Simulation summary

- YZrZn (P4/nmm, #129): r²SCAN magnetization M 0.00 μB/atom
- YMg₄Al₇C₈ (P1, #1): r2SCANh magnetization M 0.00 μB/atom
- Ba₃CuSb₂O₉ (C2/m, #12): r²SCAN magnetization M 0.00 μB/atom
- Sn11AsS24 (R-3): r2SCAN+rVV10 (remark: the magnetic order is undecided) magnetization M 0.03 μB/atom
- HfMoP (P-62m): r²SCAN magnetization M 0.00 μB/atom
- Ti₂Cu₂Zn (I4/mmm, #139): r²SCAN magnetization M 0.00 μB/atom
- SrCu2O4 (I41/a): r2SCAN+U magnetization M 0.00 μB/atom
- NaAg₂RhF₈ (P-1, #2): r²SCAN magnetization M 0.00 μB/atom
- Pd6FeCoAg4 (I4/mmm): HSE06 (remark: not the ground state) magnetization M 0.59 μB/atom
- Tl₄VBr₇ (C2/m, #12): r2SCAN+U+rVV10 magnetization M 0.00 μB/atom
- ordered MnS₀.₅Te₀.₅ (I-42d, #122): PBEsol (remark: not the ground state) magnetization M 2.38 μB/atom
- TaNi₄B₂ (Cmmm, #65): r²SCAN magnetization M 0.09 μB/atom
- CuGePSe (R3m, #160): r²SCAN magnetization M 0.00 μB/atom
- SrNp₂F₁₂ (I4/mcm, #140): r²SCAN magnetization M 0.00 μB/atom
- AgAlTi₂O₆ (P2₁/m, #11): r²SCAN magnetization M 0.00 μB/atom
- PoTe₂ (P-3m1, #164): r2SCAN+D4 magnetization M 0.00 μB/atom
- MnFe₂Ni (I4/mmm, #139): PBEsol+SOC (remark: doubtful) magnetization M 0.47 μB/atom
- double perovskite Cs₂NaFeCl₆ (Fm-3m, #225): PBE+D3 (remark: in its own antiferromagnetic order) magnetization M 0.00 μB/atom
- Hf₂Ta₂Pb₂C₃ (R-3m, #166): r²SCAN magnetization M 0.00 μB/atom
- Sr₃V₂Se₇ (I4/mmm, #139), at 4.5 GPa: PBEsol magnetization M 0.18 μB/atom
- Cs₂MoOCl₅ (I4mm, #107), (100) surface plane, 10.7 Å film: PBEsol magnetization M 0.11 μB/atom
- YCrS₃ (Pnma, #62): r²SCAN (remark: the magnetic order is undecided) magnetization M 0.60 μB/atom
- TaMn2Si (Fm-3m), (110) surface, 6.2 Å film: PBEsol magnetization M 0.59 μB/atom
- Ti5In3 (Fmmm): r²SCAN magnetization M 0.00 μB/atom
- Y₄Zn₃Ga (Pmm2, #25): r²SCAN (remark: the magnetic order is undecided) magnetization M 0.22 μB/atom
- BaRu₃O₉ (P2₁/m, #11): r²SCAN magnetization M 0.00 μB/atom
- CuInI₄ (I-4, #82): HSE06 magnetization M 0.00 μB/atom
- Tl₃W₂Cl₉ (P6₃/mmc, #194): r2SCAN+U+rVV10 magnetization M 0.00 μB/atom
- antiperovskite MgNi₃C: optB86b-vdW magnetization M 0.00 μB/atom
- Cu₂OF₂ (C2/c, #15): r2SCAN+U+rVV10 magnetization M 0.00 μB/atom
- Li₃CuTe₂ (P-4m2, #115): r2SCAN+rVV10 magnetization M 0.00 μB/atom
- MgSc₃Fe₂ (P4/mmm, #123), (101) surface plane, 11.9 Å film: PBEsol magnetization M 0.16 μB/atom